DFT results

compound	space group	method	net magnetic moment [μB/atom]
GaRuCoGe	F4̄3m	r2SCAN	0.00